formula, symmetry, theory, magnetic moment [Bohr magnetons per atom]
monoclinic BeGa2I4, "P21, #4", r2SCAN, 0.0
hexagonal LaRu3Sn2, "P6/mmm, #191", PBE, 0.2
hexagonal Cr2Be3B, "P63/mmc, #194", r2SCAN, 0.0
orthorhombic YBC, "Cmcm, #63", HSE06, 0.0